Computed values

Task: estimate the r2SCAN result for ScMo2 (P4/nmm).
Answer: conventional cell volume (6 atoms) 108.8 Å³

Q: What does r²SCAN+rVV10 give for ZrW₃S₇Se (P3m1, #156)?
A: The unit-cell volume (12 atoms) is 231.6 Å³ and the volume per atom is 19.30 Å³.

Q: What does PET-OMAD-S (machine-learned potential) give for yttrium sulfide (Fddd, #70)?
A: The conventional cell volume is 2005 Å³, the number of formula units Z is 16 and the volume per atom is 25.07 Å³.

Task: estimate the HSE12s result for K2AgF5 (P4/mmm) (remark: doubtful: it relaxed to a cell whose proportions differ from the given one's by over 8%).
Answer: cell volume V (8 atoms) 150.6 Å³